Calculated properties

PBEsol+DMFT run on TiRhCuSn (space group F-43m) finished: electronic heat capacity coefficient γ = 2.976 mJ/(mol K²)
PBEsol+DMFT run on HfRhAu2 (space group P4/mmm) finished: electronic heat capacity coefficient γ = 8.684 mJ/(mol K²)
PBEsol+DMFT run on Zr2Mn3Ga (space group R-3m), at 5 GPa finished: electronic heat capacity coefficient γ = 23.892 mJ/(mol K²)
PBEsol+DMFT run on TiIrSi (space group Pnma), at 15 GPa finished: electronic heat capacity coefficient γ = 6.423 mJ/(mol K²)